Calculated properties

DFT (LDA) run on Ba2Cu3AuP8 (space group C2, No. 5) (remark: doubtful: it includes the strain energy of another functional's geometry) finished: energy of mixing from BaAu2P4 and BaCu2P4 in the Fddd structure = 0.763 meV/atom